Simulation summary

Within r2SCAN+U, Li2MnSiO4 (Pc) is found to have a S_vib at 50 K of 5.6 J/(mol K), a S_vib at 100 K of 24.0 J/(mol K), a S_vib at 200 K of 73.6 J/(mol K), a S_vib at 298 K of 121.6 J/(mol K), a S_vib at 600 K of 234.4 J/(mol K) and a S_vib at 1000 K of 328.8 J/(mol K).